Simulation summary

Formula	Space group	Case	Functional	Remark	Result
Cl3 O1 S1	#1	-	r2SCAN+D4	-	E_form -0.55 eV/atom
Ca1 Cd1	#221	constrained to the SrCd lattice	r2SCAN	-	elastic constant C44 18.25 GPa; direction-averaged Drude plasma frequency 6.171 eV; ⟨ρλ⟩ (orientational average) 11.46 10⁻¹⁶ Ω m²; Poisson's ratio (Voigt–Reuss–Hill average) 0.142; aggregate compressional wave velocity V_P 2.991 km/s; polycrystalline transverse sound velocity 1.932 km/s
Be2 Lu1 Os3	#191	ISPIN = 1	r2SCAN	-	K_0 215 GPa
C6 Si5 Sn1	#5	+2.4% isotropic strain within the (100) plane	r2SCAN	-	atomic volume 11.6 Å³ per atom
GaBP2	P-4m2	+1% biaxial strain in the (001) plane	PBEsol	-	polycrystalline transverse sound velocity 4.668 km/s; θ_D from the mean sound velocity 613.1 K
Sn3O4	P42/mbc	-	PBE	doubtful: it includes the strain energy of another functional's geometry	E_form -1.27 eV/atom
Cl5 Rb1 Tl4	#63	-	r2SCAN+rVV10	-	calculated E_g^dir 3.11 eV
rhombohedral BiI3	R-3	sheet, 3 layers	PBE+D3(BJ)	-	cleavage energy 0.21 J m-2